Computed values

compound; symmetry; method; result
tetragonal AgCd₂GaO₄; I4̄2m, #121; r2SCAN meta-GGA; "gallium 4p occupation number per atom 0.8; occupied Ga 4p band center relative to the Fermi level -3.95 eV; oxygen 2p occupation number per atom 5.2; occupied O 2p band center relative to the Fermi level -2.84 eV"
rhombohedral YNiSi₂; R3̄m, #166; r2SCAN meta-GGA; atomic volume 16.4 A^3/atom